Calculations on ordered Sb2Se1.5S1.5 (P21/m) with r²SCAN+rVV10 yield a magnetization M of 0.00 Bohr magnetons per atom.
With r²SCAN, we obtain for Ca2Pt3O8 (C2/m) a per-axis rms displacement of Ca atoms from equilibrium at 298 K of 0.081 Å, a per-axis rms displacement of Pt atoms from equilibrium at 298 K of 0.062 Å and a per-axis rms displacement of O atoms from equilibrium at 298 K of 0.083 Å.
Calculations on Ti3NbIr4Co4 (Imm2) with r²SCAN yield a ρ_calc of 13.00 g/cm³, a mean nearest-neighbor separation of 2.474 Å, a cell parameter a of 4.155 Å, a unit cell dimension b of 10.61 Å, a c lattice constant of 7.195 Å and a Nb–neighbour distance averaged over the 11 closest atoms of 2.642 Å.
Calculations on the In0.625Al0.0625Ga0.3125As0.8125Sb0.1875/In0.3125Al0.6875As0.8125Sb0.1875 heterojunction on a (001) InP substrate with HSE06+SOC yield a conduction band offset ΔE_c (positive if lower in In0.625Al0.0625Ga0.3125As0.8125Sb0.1875) of 0.711 eV, a valence band offset ΔE_v (positive if lower in In0.3125Al0.6875As0.8125Sb0.1875) of 0.347 eV, a calculated E_g(In0.625Al0.0625Ga0.3125As0.8125Sb0.1875) of 0.443 eV and a calculated E_g(In0.3125Al0.6875As0.8125Sb0.1875) of 1.501 eV.
With r²SCAN, we obtain for Ac2AgAu3 (Pmm2) a width of the hyperbolic region of 0.00 eV and an average imaginary part of the interband relative permittivity (800–2500 nm) of 37.
Calculations on TiCoNiGe (F-43m) with r²SCAN yield a magnetization M of 0.00 Bohr magnetons per atom.
Calculations on PtAu2Zn8 (C2/m) with r²SCAN yield a 5d-projected electron count per Pt site in the occupied bands of 9.4, a normalized first moment of the occupied Pt 5d projected density of states about E_F of -3.58 eV, a 5d-projected electron count per Au site in the occupied bands of 9.8, a normalized first moment of the occupied Au 5d projected density of states about E_F of -5.18 eV, a 3d-projected electron count per Zn site in the occupied bands of 10 and a normalized first moment of the occupied Zn 3d projected density of states about E_F of -7.73 eV.
With r²SCAN+SOC, we obtain for HfZrTiPd4As4 (Pm) (remark: The undoped crystal's own electrons and holes change the coefficient by 10 μV/K or more up to 10²⁰ per cm³ at 300 K, up to 10²¹ at 600 K and up to 10²¹ at 900 K, and the second set's often at heavier doping and lower temperature too. Those values hang on the overlap, and on giving electrons and holes the same relaxation time. r2SCAN can close a real gap. HSE06 gives these bands no gap) a Seebeck coefficient α (undoped, direction of maximum σ, T = 300 K) of 13 μV K⁻¹, a Seebeck coefficient α (undoped, direction of maximum σ, T = 600 K) of 34 μV K⁻¹, a Seebeck coefficient α (undoped, direction of maximum σ, T = 900 K) of 49 μV K⁻¹, a Seebeck coeff. (intrinsic, 2nd most conductive direction, 300 K) of 4 μV K⁻¹, a Seebeck coeff. (intrinsic, 2nd most conductive direction, 600 K) of 8 μV K⁻¹ and a Seebeck coeff. (intrinsic, 2nd most conductive direction, 900 K) of 16 μV K⁻¹.
Calculations on La2O3 (R-3) with r²SCAN yield a stiffness matrix element C15 of 1.5 GPa.
With r²SCAN, we obtain for the V_Se[0] defect in stannite CuZn2InSe4 (Se-rich limit) a formation energy of 2.91 eV.
With r²SCAN, we obtain for antiperovskite Mn3SnN a bulk modulus B_0 of 90 GPa.
With r²SCAN+rVV10, we obtain for amorphous Ge23Se57Te20 (remark: a learned potential made the glass) a volumetric mass density of 4.461 g/cm³, a Young's modulus (Y) of 15.131 GPa, a ⟨CN⟩ of 2.487, an average bond distance of 2.449 Å and an energy of formation ΔE_f of -0.115 eV per atom.
Calculations on the Br_O defect in amorphous Zr0.3333O0.6667 (mean of the individual site values) with HSE06 (remark: this method failed its lab check; a learned potential made the glass; the carrier often lies away from the defect) yield a (-/+) level relative to the valence band maximum of 4.51 eV and a (-/+) level's depth below the conduction band minimum of 0.70 eV.
Calculations on LiLa4NiO8 (Cmmm) with r²SCAN+U yield a V_zz(Li) of 0.127 ×10²¹ V/m², a quadrupole asymmetry parameter for lithium of 0.02, a modulus of the lithium nuclear quadrupole coupling e²Qq/h of 0.123 MHz, a position of the highest-frequency peak in the lithium NQR spectrum of 0.061 MHz, a V_zz(Ni) of 2.95 ×10²¹ V/m² and a quadrupole asymmetry parameter for nickel of 0.05.
Calculations on CaIrPtSi2 (P4/nmm) with r²SCAN yield a shear modulus of 65.7 GPa, a Young's modulus (Y) of 173 GPa, a ν of 0.31, a ρ_calc of 9.46 g/cm³, a bulk modulus (K) of 153 GPa and a universal anisotropy index (5G_V/G_R + K_V/K_R − 6) of 0.08.
Calculations on Mg2CoZn3 (R-3m) with HSE06 yield a bulk modulus B_0 of 88 GPa.
With r²SCAN+rVV10, we obtain for amorphous Ga20Ge18S50Se12 (remark: a learned potential made the glass) a harmonic lattice specific heat C_V at 500 K of 0.456 J/(g K) and a harmonic lattice specific heat C_V at 600 K of 0.462 J/(g K).
With r²SCAN+rVV10 shifted to the HSE06 gap, we obtain for RbNpSnTe3 (P21/m) a refractive index at 589 nm at 18° to the c axis of 2.87, a principal refractive index at 589 nm (37° from a) of 3.31 and an index of refraction along b at a wavelength of 589 nm of 4.30.
With r²SCAN+rVV10 with HSE06 band edges, we obtain for the V_Be defect in alpha-BeI2 a zero-phonon energy for electron capture at a centre of charge -1 of 2.48 eV, an E_rel (e⁻ capture at q = -1) of 0.84 eV, an average phonon energy ⟨ħω⟩ for electron trapping at a defect of charge -1 of 25 meV, a classical nonradiative multiphonon (NMP) barrier for electron capture in charge state -1 of 0.79 eV, a peak emission energy E_em for electron capture at charge -1 (if radiative) of 1.64 eV and a free-to-bound emission linewidth at 300 K (electron capture in charge state -1) of 0.51 eV.
With r²SCAN, we obtain for Ca3Zn8Ga3 (Immm) an optical dielectric constant (real part, 633 nm) of -14 and an Im(ε) at 633 nm of 25.
Calculations on In3Al3S2Te4 (Cm) with PET-MAD-S 1.6 (machine-learned potential) (remark: doubtful: it includes the strain energy of another functional's geometry) yield a formation enthalpy of -0.57 eV per atom.
Calculations on the (100) ErB2C2 surface (P4/mbm) (top layer a half layer of Er, then B) with r²SCAN yield a work function of 2.33 eV.
Calculations on PrFeGe2O7 (P21/c) with r²SCAN+U (remark: 4f levels left out) yield a calculated minimum direct band gap of 2.95 eV.
Calculations on CoTiW2S6 (Pmmn) with r²SCAN+rVV10 yield a ρ_calc of 6.81 g/cm³, an energy relative to competing phases of 47 meV/atom, an atomization energy per atom of 5.50 eV per atom and a N(E_F) of 0.15 per eV per atom.
With r²SCAN+rVV10, we obtain for CsPa3O8 (R-3m) a magnetization M of 0.00 Bohr magnetons per atom.
With r²SCAN+rVV10, we obtain for monolayer α-In2Se3 (tetrahedral In down) supported on Nb2CS2 an unrelaxed work of adhesion of 0.263 J m⁻², a sheet-to-surface distance of 3.327 Å, a work function Φ of the contact of 5.903 eV and a VL shift on addition of the two-dimensional layer of 0.743 eV.
With r²SCAN, we obtain for MgFe2Rh4Al (P4/mmm) a V_zz(Mg) of 0.05 ×10²¹ V/m², a quadrupole asymmetry parameter for magnesium of 0.00, a modulus of the magnesium nuclear quadrupole coupling e²Qq/h of 0.231 MHz, a position of the highest-frequency peak in the magnesium NQR spectrum of 0.069 MHz, a V_zz(Rh) of -0.57 ×10²¹ V/m² and a quadrupole asymmetry parameter for rhodium of 0.68.
Calculations on γ1-Cr5Al8 (I-43m) with r²SCAN yield a calculated band-gap energy of 0.00 eV.
Calculations on MnGaMoO6 (P42nm) with r²SCAN+U and HSE06 yield a stiffness matrix element C11 of 306 GPa, a stiffness matrix element C12 of 195 GPa, a stiffness matrix element C13 of 166 GPa, a stiffness matrix element C33 of 474 GPa, a stiffness matrix element C44 of 131 GPa and a stiffness matrix element C66 of 216 GPa.
Calculations on Bi(SeO3)Cl (Pnma) with HSE06 yield a calculated minimum direct band gap of 5.11 eV, a calculated band gap with SOC of 4.06 eV and a calculated minimum direct band gap with spin-orbit coupling of 4.12 eV.
Calculations on Ca3SbP (Pnma) with r²SCAN+rVV10 shifted to the HSE06 gap yield a n_a(589 nm) of 3.62, an index of refraction along b at a wavelength of 589 nm of 3.46 and a RI at 589 nm (along c) of 3.46.
With r²SCAN, we obtain for Ti6O2N (P-31m) a formation enthalpy of -1.79 eV per atom.